1. Bi4Cu4S9 (space group Pnma): HSE06 calculated band gap 1.55 eV
2. Gd2Si2O7 (space group C2/m): r2SCAN per-axis rms displacement of Gd atoms from equilibrium at 298 K 0.074 Å, per-axis rms displacement of Si atoms from equilibrium at 298 K 0.069 Å, per-axis rms displacement of O atoms from equilibrium at 298 K 0.097 Å
3. (310)-oriented IrAs3 surface (space group Im-3), terminated by half a plane of Ir over As: r2SCAN outward relaxation of surface Ir atoms relative to the slab center -0.33 Å
4. SrCaAu2Bi2 (space group P-3m1): r2SCAN+rVV10 elastic constant C11 120 GPa, elastic constant C12 67.6 GPa, elastic constant C13 20.7 GPa, elastic constant C33 54.7 GPa, elastic constant C44 21.1 GPa, elastic constant C14 8.1 GPa
5. Fe2Co7Ni (space group C2/m): r2SCAN closest Co–Ni contact distance 2.43 Å, closest Co–Co contact distance 2.44 Å, closest Fe–Co contact distance 2.49 Å
6. Sc4PdIn3 (space group P4/mmm): r2SCAN Sc 3d orbital occupancy per atom 1.8, band center ε_3d − E_F of occupied Sc states -1.78 eV, Pd 4d orbital occupancy per atom 9.3, band center ε_4d − E_F of occupied Pd states -3.81 eV, In 5s orbital occupancy per atom 1.2, band center ε_5s − E_F of occupied In states -5.93 eV
7. NaLi3Si6 (space group Pnma): r2SCAN mean vibrational wavenumber of the Na sublattice 141 1/cm, mean vibrational wavenumber of the Li sublattice 287 1/cm, mean vibrational wavenumber of the Si sublattice 287 1/cm
8. glassy O0.6Sr0.2Ti0.2: r2SCAN+rVV10 (remark: a learned potential made the glass; this method failed its lab check; its conductivities tend to be low) k_AF (T = 100 K) 0.410 W/mK, k_AF (T = 150 K) 0.530 W/mK, k_AF (T = 200 K) 0.611 W/mK, k_AF (T = 250 K) 0.668 W/mK, k_AF (T = 400 K) 0.762 W/mK, k_AF (T = 500 K) 0.792 W/mK
9. K2Au (space group Fm-3m): r2SCAN net spin moment 0.24 Bohr magnetons per atom
10. Sr4SeTe2S (space group Cmmm): PET-OMat-S (machine-learned potential) atomic volume 34.0 A^3/atom
11. (001)-oriented α-PbSnF4 surface: r2SCAN+rVV10 surface ionisation energy 5.93 eV
12. Sn4Ge9Si3 (space group P1), germanium-site indium (site 7 of 9), 1 out of 18: r2SCAN (remark: doubtful) ΔE_sub 0.50 eV
13. InAlAsSb (space group P4/mmm): PET-MAD-S 1.6 (machine-learned potential) E_f -0.03 eV per atom
14. Zr4NiPd (space group P4/mcc): r2SCAN imaginary dielectric function ε_2 (interband only) at 3 eV 14, imaginary dielectric function ε_2 (interband only) at 5 eV 8.7
15. Sr2Cu2ZnAl (space group Ibam): r2SCAN average Bader charge of Sr 1.23 e, average Bader charge of Cu -1.60 e, average Bader charge of Zn -0.18 e, average Bader charge of Al 0.91 e
16. Hg2ZnCdS4 (space group Pm), superlattice with 2/2 periodicity: PET-MAD-S 1.6 (machine-learned potential) G_H 17.57 GPa, Young's modulus (Voigt–Reuss–Hill average) 47.99 GPa, ν (Hill average) 0.366, polycrystalline longitudinal elastic wave velocity v_l 3.696 km s⁻¹, aggregate shear-wave velocity V_S 1.700 km s⁻¹, Debye temperature from elastic constants 197.3 K
17. Sr2CaPd4Ge3 (space group P-4m2): r2SCAN atomic volume 21.1 A^3/atom
18. CdZn3S4 (space group P3m1): r2SCAN lowest optical-branch frequency at the BZ center (negative for an imaginary mode) 42.02 1/cm, average lattice thermal conductivity at room temperature 10.72 W/mK, phonon thermal conductivity perpendicular to the c-axis at room temperature 12.08 W/mK, c-axis phonon thermal conductivity κ_ph at room temperature 8.014 W/mK, mean κ_lat of the monoisotopic crystal at room temperature 11.27 W/mK
19. Ce6Fe2Ga (space group C2/m): r2SCAN (remark: the magnetic order is undecided) magnetic energy difference ΔE = E_other − E_FM (lowest-energy other order) 0.0 meV per magnetic atom
20. Pb2PaMoO6 (space group C2/m): r2SCAN+U distance to the convex hull 39 meV atom⁻¹, D_calc 9.30 g/cc, formation energy per atom including spin-orbit coupling -2.325 eV per atom
21. Bi3O2(PO4)2 (space group P-1): r2SCAN atomic volume 13.8 A^3/atom
22. FeGa (space group Cmcm): PBEsol (remark: not the ground state) net spin moment 0.91 Bohr magnetons per atom
23. KNpN2 (space group C2/m), 600 K: r2SCAN median phonon group velocity (heat-carrying modes, minimum-κ direction) 1.8 km s⁻¹, median heat-carrier lifetime in the least thermally conductive direction 10 ps
24. Na6ZnSi2 (space group C2/m): r2SCAN density of states effective mass for electrons 0.61 m_e, N_c at room temperature 1.2e+19 per cm³, energy difference between the first and second conduction bands 0.77 eV, hole effective mass 0.58 m_e, valence band DOS mass 1.3 m_e, 300 K effective density of valence-band states N_V 3.7e+19 per cm³